Calculated properties

Within r2SCAN meta-GGA, Y5Au4Al (P4/mmm) is found to have a volume-normalized absorption cross section of a small nanosphere in water (400–700 nm) of 24 μm²/μm³ and a volume-normalized absorption cross section of a small nanosphere in water (700–1350 nm) of 7.2 μm²/μm³. Within r2SCAN meta-GGA, Sr3Zn2Sn2 (Immm) is found to have a compression modulus of 38 GPa. Ca2PdGa7 (P-4m2) was studied in r2SCAN meta-GGA, where its calcium electric field gradient (V_zz) equals -0.91 ×10²¹ V/m², its asymmetry parameter η of the Ca EFG tensor equals 0.63, its magnitude of the Ca quadrupole coupling constant equals 0.897 MHz, its maximum calcium nuclear quadrupole resonance (NQR) frequency equals 0.184 MHz, its palladium electric field gradient (V_zz) equals -2.37 ×10²¹ V/m² and its asymmetry parameter η of the Pd EFG tensor equals 0.00. C24H28Co2 (P-1) was studied in r2SCAN+rVV10, where its ΔE_hull equals 156 meV/atom, its cohesive energy per atom equals 4.83 eV/atom and its ρ equals 1.55 g cm⁻³. chalcopyrite AgGaTe2 (+3% biaxial strain in the (110) plane) was studied in PET-OMat-S (machine-learned potential), where its lowest optical phonon frequency at Γ (imaginary shown as negative) equals 30.88 1/cm. Zn2InGa4 (Immm) was studied in r2SCAN meta-GGA, where its Bader volume averaged over Zn sites equals 15.6 Å3, its Bader volume averaged over In sites equals 22.4 Å3 and its Bader volume averaged over Ga sites equals 18.7 Å3. Within r2SCAN+rVV10, a WMo2O8(0001) slab (P-3m1) (top layer O, then Mo) is found to have an electron work function of 5.86 eV. Within r2SCAN meta-GGA, KCd2P3O10 (P21/m) is found to have an electron effective mass m* of 0.49 mₑ. Na2IrH2F8 (C2/m) was studied in r2SCAN meta-GGA, where its spin splitting between the valence band edges equals 0.26 eV and its energy separation between the spin-up and spin-down conduction band minima equals 2.30 eV. Within HSE06 hybrid DFT, the (010) surface of NaBr·2H2O (P21/c) (ending in H over O, from the bulk band edges) is found to have a surface ionisation energy of 7.30 eV. LaMnN2 (Pmmn) was studied in r2SCAN meta-GGA, where its electron effective mass for density of states calculations equals 0.88 mₑ, its conduction band effective density of states N_c at 300 K equals 2.1e+19 per cm³, its ΔE to next CB (same spin) equals 0.20 eV, its hole mass equals 2.4 mₑ, its hole density-of-states effective mass equals 4.9 mₑ and its valence-band effective DOS at 300 K equals 2.7e+20 per cm³. Within DFT (PBEsol), Zn6TiO8 (Fm-3m) is found to have an electron effective mass m* of 0.24 mₑ. HfCuGe (I4/mmm) was studied in r2SCAN meta-GGA, where its average second-order on-site IFC of Hf atoms equals 185 N/m, its average second-order on-site IFC of Cu atoms equals 90 N/m and its average second-order on-site IFC of Ge atoms equals 183 N/m. Mg4Ag5Zn (P4/mmm) was studied in r2SCAN meta-GGA, where its cell volume per atom equals 17.5 Å³/atom. TiTaMo (Cmcm) was studied in r2SCAN meta-GGA, where its cell volume per atom equals 16.7 Å³/atom. SrIn2P2 (P63/mmc) was studied in r2SCAN+rVV10, where its E_f equals -0.78 eV/atom. RbSeF6 (R-3m) was studied in r2SCAN meta-GGA, where its per-atom electron population of the occupied Rb(4p) states equals 6.0, its centroid of the occupied Rb 4p PDOS (E_VBM = 0) equals -8.90 eV, its per-atom electron population of the occupied Se(4p) states equals 1.4, its centroid of the occupied Se 4p PDOS (E_VBM = 0) equals -7.78 eV, its per-atom electron population of the occupied F(2p) states equals 5.4 and its centroid of the occupied F 2p PDOS (E_VBM = 0) equals -4.39 eV. Mg2Al2S5 (P-3m1) was studied in r2SCAN+rVV10 and r2SCAN, where its α_e equals 1.27, its E_b (electron polaron) equals 63 meV, its conduction-band polaron mass equals 0.61 mₑ and its effective longitudinal optical phonon frequency equals 49 meV. Within DFT (PBEsol), rhombohedral Al4C3 (R-3m) (+2% uniaxial strain along [11-20]) is found to have an E_strain of 3.765 meV/atom and a uniaxial stress σ (positive in tension) of 5.330 GPa. Within r2SCAN meta-GGA, Ba2Pd6PtSb (C2/m) is found to have a Bader volume averaged over Ba sites of 26.3 Å3, a Bader volume averaged over Pd sites of 21.2 Å3, a Bader volume averaged over Pt sites of 25.1 Å3 and a Bader volume averaged over Sb sites of 23.3 Å3. Mn2Pt9Sn (P4/mmm) was studied in r2SCAN meta-GGA, where its site-projected magnetic moment of Mn equals 4.10 μ_B. AgMgRhCl6 (P-31c) was studied in HSE06 hybrid DFT, where its computed minimum direct band gap equals 3.08 eV and its bandgap calculated with spin–orbit coupling (SOC) equals 2.98 eV. MoO2 (Fm-3m) was studied in r2SCAN+U, where its volume magnetization μ_0M equals 0.77 T. Within r2SCAN+rVV10, Ba4TeSeS2 (P2/m) is found to have a compression modulus of 41 GPa.